Calculated properties

According to r²SCAN, the 119Sn Mössbauer spectrum of Y3Fe2Sn4 [P-1] has an average isomer shift relative to CaSnO<sub>3</sub> or SnO<sub>2</sub> of 1.85 mm/s. According to r²SCAN, recoil-free γ-ray resonance absorption by tin-119 in Sn<sub>3</sub>Pd<sub>4</sub>Sr<sub>2</sub> [#64] has an average isomer shift relative to CaSnO<sub>3</sub> or SnO<sub>2</sub> of 1.87 mm/s. According to r²SCAN, recoil-free γ-ray resonance absorption by tin-119 in Sn<sub>4</sub>PtIrSr<sub>2</sub> [#38] has an average isomer shift relative to CaSnO<sub>3</sub> or SnO<sub>2</sub> of 1.96 mm/s. At the r²SCAN level, recoil-free γ-ray resonance absorption by tin-119 in Sn<sub>4</sub>PtPd<sub>2</sub> [#166] shows an average isomer shift relative to CaSnO<sub>3</sub> or SnO<sub>2</sub> of 2.02 mm/s. At the r²SCAN level, recoil-free γ-ray resonance absorption by tin-119 in Sn<sub>5</sub>Pt<sub>3</sub>Y<sub>2</sub> [#72] shows an average isomer shift relative to CaSnO<sub>3</sub> or SnO<sub>2</sub> of 1.76 mm/s. At the r²SCAN level, recoil-free γ-ray resonance absorption by tin-119 in Remeika phase Sn<sub>13</sub>Co<sub>4</sub>Tb<sub>3</sub> shows an average isomer shift relative to CaSnO<sub>3</sub> or SnO<sub>2</sub> of 2.14 mm/s. At the r²SCAN level, recoil-free γ-ray resonance absorption by tin-119 in Sn<sub>4</sub>PtNi<sub>3</sub>Sr<sub>2</sub> [#115] shows an average isomer shift relative to CaSnO<sub>3</sub> or SnO<sub>2</sub> of 1.78 mm/s. At the r²SCAN level, recoil-free γ-ray resonance absorption by tin-119 in Sn<sub>2</sub>InPd<sub>3</sub> [#11] shows an average isomer shift relative to CaSnO<sub>3</sub> or SnO<sub>2</sub> of 1.98 mm/s. At the r²SCAN level, recoil-free γ-ray resonance absorption by tin-119 in Sn<sub>3</sub>ZnPt<sub>12</sub> [#123] shows an average isomer shift relative to CaSnO<sub>3</sub> or SnO<sub>2</sub> of 1.44 mm/s. At the r²SCAN level, recoil-free γ-ray resonance absorption by tin-119 in Sn<sub>4</sub>In<sub>3</sub>AgBa<sub>2</sub> [#115] shows an average isomer shift relative to CaSnO<sub>3</sub> or SnO<sub>2</sub> of 2.22 mm/s. At the r²SCAN level, recoil-free γ-ray resonance absorption by tin-119 in Sn<sub>11</sub>Ca<sub>7</sub>Li<sub>5</sub> [#63] shows an average isomer shift relative to CaSnO<sub>3</sub> or SnO<sub>2</sub> of 2.06 mm/s. According to r²SCAN+rVV10, recoil-free γ-ray resonance absorption by tin-119 in Sn<sub>4</sub>AuAs<sub>3</sub> [#160] has an average isomer shift relative to CaSnO<sub>3</sub> or SnO<sub>2</sub> of 2.33 mm/s.